DFT results

We ran r2SCAN on PbRh2O4 [Pmmn, #59] and found that its cell volume V is 383.0 Å³ and its number of formula units Z is 4. We ran r²SCAN+D4 on BN [P-3c1, #165] and found that its cell volume V (56 atoms) is 507.4 Å³.